DFT results

* ordered BaGa2Sn0.5Ge1.5 [P-4m2]: DFT (r2SCAN) DOS(EF) (with SOC) 0.32 per eV per atom
* La4In3Sn [I4/mmm]: DFT (r2SCAN) N(EF) 0.45 per eV per atom
* ScSBr [C2/m]: HSE06+BSE binding energy of the first direct exciton 1.085 eV, lowest bright exciton energy 2.689 eV, refractive index at 589 nm including excitonic effects 2.399
* RbSnIO6 [P6322]: DFT (r2SCAN) static relative permittivity 6.5
* nickel niobate [P-1]: r²SCAN+U bulk modulus 97 GPa
* Y2I2Cl [C2/m]: r²SCAN+rVV10 yttrium 4d occupation number per atom 1.9, centre of gravity of the occupied Y 4d states with respect to the top of the valence band -2.26 eV, iodine 5p occupation number per atom 5.3, centre of gravity of the occupied I 5p states with respect to the top of the valence band -4.04 eV, chlorine 3p occupation number per atom 5.4, centre of gravity of the occupied Cl 3p states with respect to the top of the valence band -5.82 eV
* Cs2H2P2O7 [C2/c]: DFT (r2SCAN) F_vib(50 K) 113 meV/atom, F_vib(100 K) 109 meV/atom, F_vib(200 K) 96 meV/atom, F_vib(298 K) 76 meV/atom, F_vib(600 K) -14 meV/atom, F_vib(1000 K) -180 meV/atom
* SrBiCuSe3 [P21/m]: r²SCAN+rVV10 centre of gravity of the occupied Se 4p states with respect to the top of the valence band -3.11 eV
* purple plague (AuAl2), Sr as a dilute alloying solute: DFT (r2SCAN) (remark: it replaces Al; with a chemical potential of -0.63 eV for the replaced atom) enthalpy of dissolution of the solute from its elemental form 1.28 eV
* ordered Ta0.0625Nb0.9375 [Cmmm]: DFT (r2SCAN) wavelength of the reflectance dip 580 nm, reflectivity at the bottom of the spectral dip 52 %
* MoIr2Pt [Ama2]: DFT (r2SCAN) optical reflectivity R at 450 nm 63 %, optical reflectivity R at 550 nm 62 %, optical reflectivity R at 633 nm 60 %, optical reflectivity R at 650 nm 60 %
* NaCd2GaSe2S2 [Fmm2]: N12 average electronic part of the relative permittivity 5.633, n_avg (long-wavelength limit, mean over directions) 2.373